Calculated properties

At the r²SCAN level, Au8In2Ge (space group Immm) shows an energy above hull of 59 meV/atom, a cohesive energy of 3.32 eV/atom, a states at Fermi level of 0.33 per eV per atom, an unenhanced Sommerfeld coefficient of 8.5 mJ/(mol K²), a density of 14.86 g/cm³ and a formation energy with spin-orbit coupling of -0.045 eV/atom. According to r²SCAN, orthorhombic Co2AsP (space group Pmc21) has an energy above hull of 88 meV/atom, a cohesive energy of 4.25 eV/atom, a states at Fermi level of 0.33 per eV per atom, an unenhanced Sommerfeld coefficient of 3.16 mJ/(mol K²) and a density of 7.56 g/cm³.